First-principles data

| Compound | Symmetry | Method | Result |
|---|---|---|---|
| B11 CuTi | - | PBE | unit cell volume 57.86 Å³; number of atoms in the cell 4 |
| FeGeSi$_{30}$ | P1, no. 1 | r2SCAN | unit cell volume (Z = 1) 641.3 Å³ |
| CuAsSe2 | R3m | AM05 | unit cell volume (hexagonal axes) 292.6 Å³; number of formula units Z 3 |
| C$_{16}$H$_{22}$Br$_{6}$F$_{2}$N$_{2}$Sn | P$\bar{1}$, no. 2 | r²SCAN+D3(BJ) | unit cell volume 602.4 Å³; number of formula units Z 1 |
| PdRuSi$_{2}$ | P2$_{1}$/m, no. 11 | PBE | unit cell volume 114.1 Å³; number of formula units Z 2 |
| Hf2TiMoC2N2 | C2 | PET-OMAD-S (machine-learned potential) | unit cell volume 173.5 Å³; number of formula units Z 2 |
| Pd7Cd | Fm-3m | HISS | unit cell volume 491.9 Å³; number of formula units Z 4; volume per atom 15.37 Å³ |
| TaMoCO | P3m1 | AM05 | unit cell volume (Z = 1) 42.72 Å³; volume per atom 10.68 Å³ |